Simulation summary

wurtzite indium nitride (P63mc); DFT-PBEsol; unit cell volume (4 atoms): 61.59 Å³
Al6Cu3Ir (P3m1); DFT-r2SCAN; unit-cell volume (Z = 1): 149.2 Å³; volume per atom: 14.92 Å³
LuAlO3 (LuAP) (Cm); DFT-PBE; unit-cell volume (20 atoms): 226.6 Å³; volume per atom: 11.33 Å³
strontiofluorite (strontium fluoride); DFT-PBEsol; unit cell volume (Z = 4): 190.9 Å³; volume per atom: 15.91 Å³